DFT results

Ba₆Os₂ON₆ (R3̄, rhombohedral), (011̄2) surface, terminated by 2 Ba, with O beneath / DFT (r2SCAN) / vacuum work function 2.88 eV
Mg₁₁Ni₂Mn₇Ge₁₀O₄₀ (R3̄m, rhombohedral) / r2SCAN+U / modulus of rigidity (G) 91 GPa / Young's modulus of elasticity 234 GPa
B₂AsN (P4̄m2, tetragonal) / DFT (PBEsol) / lowest Γ-point phonon frequency excluding acoustic modes (imaginary reported as negative) 305.9 cm^-1
Ba₃Cu₂O₅ (Immm, orthorhombic) / hybrid DFT (HSE06) (remark: without scattering by spins) / lattice thermal conductivity along the a axis at room temperature from the Boltzmann transport equation with HSE06 4.33 W/(m K) / lattice thermal conductivity along the b axis at room temperature from the Boltzmann transport equation with HSE06 5.32 W/(m K) / lattice thermal conductivity along the c axis at room temperature (BTE, HSE06) 3.74 W/(m K) / mean phonon thermal conductivity κph at room temperature for isotopically pure material (Boltzmann transport, HSE06) 4.48 W/(m K) / κL along the highest-κL direction (BTE, HSE06, 300 K) 5.32 W/(m K)